First-principles data

PET-OMat-S (machine-learned potential) gives Ba2FeCoO6 in Fm-3m a unit cell volume (Z = 4) of 512.8 Å³ and a volume per atom of 12.82 Å³.

DFT (PBE) predicts that MnNiAs in Pmm2 (remark: doubtful) has a unit cell volume (6 atoms) of 81.51 Å³ and a volume per atom of 13.58 Å³.

r2SCAN+rVV10 gives Sc3BiSb2 in Immm a unit cell volume (12 atoms) of 308.2 Å³.

r2SCAN+rVV10 predicts that SnGeTe2 in Pm has a unit cell volume of 120.5 Å³ and a number of formula units Z of 1.

r2SCAN meta-GGA gives LiGaCl4 in I-4 a unit cell volume of 317.9 Å³, a number of atoms in the cell of 12 and a volume per atom of 26.49 Å³.

r2SCAN meta-GGA gives In4Br3Cl in Cm a unit cell volume of 511.5 Å³, a number of formula units Z of 2 and a volume per atom of 31.97 Å³.

r2SCAN+rVV10 gives CuAuIn2Te4 in P-42m a unit cell volume of 505.1 Å³ and a number of atoms in the cell of 16.

PET-MAD-S 1.6 (machine-learned potential) gives CaAg2S2 in P-3m1 a unit cell volume of 104.3 Å³ and a number of atoms in the cell of 5.

DFT (PBEsol) predicts that MoZr2TiN4 in Pmm2 has a unit cell volume (Z = 1) of 85.47 Å³ and a volume per atom of 10.68 Å³.

r2SCAN+rVV10 gives In4As3Se in I-42m a unit cell volume (16 atoms) of 472.2 Å³.

DFT-LDA predicts that Zn2Y in P6/mmm has a unit cell volume (3 atoms) of 55.68 Å³ and a volume per atom of 18.56 Å³.

PET-OMat-S (machine-learned potential) predicts that Na2YAgI5Br in P1 has a unit cell volume of 397.0 Å³ and a number of formula units Z of 1.

r2SCAN+rVV10 predicts that InN in Pm-3n has a unit cell volume of 227.6 Å³, a number of atoms in the cell of 12 and a volume per atom of 18.97 Å³.

PBE0 gives half-Heusler TiNiSb a unit cell volume of 209.0 Å³ and a number of atoms in the cell of 12.

r2SCAN+rVV10 predicts that Cs2BH4 in P21/m has a unit cell volume (14 atoms) of 410.5 Å³.

r2SCAN meta-GGA predicts that RbSc3O5 in Pnma has a unit cell volume of 502.6 Å³ and a number of atoms in the cell of 36.

DFT (PBEsol) predicts that TiReTc in P-3m1 has a unit cell volume (Z = 2) of 86.76 Å³.

HSE06 hybrid DFT predicts that cubic ReO3 in Pm-3m has a unit cell volume of 51.79 Å³ and a number of atoms in the cell of 4.

r2SCAN meta-GGA gives hexagonal CdTe a unit cell volume (Z = 2) of 141.2 Å³.

HISS gives CaCu2SiP in I4mm a unit cell volume (Z = 2) of 158.4 Å³ and a volume per atom of 15.84 Å³.

PET-MAD-S 1.6 (machine-learned potential) predicts that CaGeO3 in Cmcm has a unit cell volume of 208.8 Å³, a number of formula units Z of 4 and a volume per atom of 10.44 Å³.

GFN1-xTB (tight binding) predicts that brookite (TiO2) has a unit cell volume of 230.4 Å³ and a number of formula units Z of 8.

r2SCAN meta-GGA predicts that Ca4Bi2O9 in P-3c1 has a unit cell volume of 433.5 Å³, a number of formula units Z of 2 and a volume per atom of 14.45 Å³.

r2SCAN meta-GGA gives TiPdAg in I4mm a unit cell volume (6 atoms) of 95.88 Å³ and a volume per atom of 15.98 Å³.